BaMg$_2$O$_3$ (Immm); DFT (PBEsol); conventional cell volume: 158.2 Å³; number of formula units Z: 2; volume per atom: 13.18 Å³
Zr$_2$N$_2$O (I4/mmm); SevenNet-0 (machine-learned potential); volume of the conventional unit cell: 182.8 Å³; number of atoms in the cell: 10; volume per atom: 18.28 Å³
K$_2$(H$_6$TeO$_6$)(NO$_3$)$_2$·2H$_2$O (P2$_1$/c); r2SCAN meta-GGA; cell volume V (Z = 2): 636.8 Å³
Cd$_5$Zn$_2$Se$_2$Te$_5$ (R3m); r2SCAN meta-GGA; cell volume V (hexagonal axes, Z = 3): 1323 Å³
BiGa$_3$Se$_6$ (Pm); rVV10; unit-cell volume (10 atoms): 268.4 Å³
ScI$_3$ (P6$_3$/mcm); r2SCAN+rVV10; unit-cell volume (8 atoms): 313.4 Å³
FeRe$_3$O$_{12}$ (I4$_1$32); r2SCAN+U; volume of the conventional unit cell: 4224 Å³; number of formula units Z: 8
NiVSe$_4$ (Cm); r2SCAN+rVV10; volume of the unit cell (Z = 2): 237.4 Å³; volume per atom: 19.78 Å³
LaGaSe2 (P21); HSE06 hybrid DFT; unit cell volume: 200.4 Å³; number of atoms in the cell: 8; volume per atom: 25.05 Å³
Hg$_4$MgSe$_4$Te (Imm2); DFT (PBEsol); unit cell volume (20 atoms): 593.2 Å³
C$_{16}$H$_{22}$Br$_6$F$_2$N$_2$Sn (P$\bar{1}$); rev-vdW-DF2; unit cell volume (Z = 1): 616.1 Å³
Ce$_2$O$_2$Cl$_5$ (Cmmm); SevenNet-l3i5 (machine-learned potential); volume of the conventional unit cell (Z = 2): 530.9 Å³
BiTi$_6$S$_{13}$Cl (R3); HSE06+D3; unit cell volume (hexagonal axes): 1335 Å³; number of atoms in the cell: 63
KAgF3 (Pnma); r2SCAN meta-GGA; unit cell volume: 321.6 Å³; number of formula units Z: 4
WFeSi (F-43m); r2SCAN meta-GGA; unit cell volume: 167.0 Å³; number of atoms in the cell: 12
Sc$_2$CoPtC (P4/mmm); r2SCAN meta-GGA; cell volume: 74.15 Å³; number of formula units Z: 1